Computed values

1. Ruddlesden-Popper Sr$_2$TiO$_4$, La$_{\mathrm{Sr}}$, in the growth that favours it most: r2SCAN with HSE06 band edges (remark: Its formation energy is below zero at every Fermi level, so either the crystal takes up this defect in bulk, or a competing phase that would limit it isn't listed) defect formation energy ΔH$_D$,q (q = +2, E$_F$ = E$_V$) -3.87 eV, defect formation energy ΔH$_D$,q (q = +1, E$_F$ = E$_V$) -4.03 eV, defect formation energy ΔH$_D$,q (q = 0, E$_F$ = E$_V$) -0.51 eV
2. La2Ru3Ga9 (Cmcm): r2SCAN Ga 4s PDOS per atom integrated over occupied states 1.0, Ga 4s-band center vs. E$_F$ (occupied states) -6.45 eV, Ga 4p PDOS per atom integrated over occupied states 2.0, Ga 4p-band center vs. E$_F$ (occupied states) -3.48 eV
3. Cs2ZnInBi2 (P-4m2): r2SCAN+rVV10 theoretical VBM–CBM gap 0.00 eV
4. Sc$_8$RuGa$_2$ (C2/m): r2SCAN mean Bader atomic volume of scandium 14.5 Å^3, mean Bader atomic volume of ruthenium 42.1 Å^3, mean Bader atomic volume of gallium 36.7 Å^3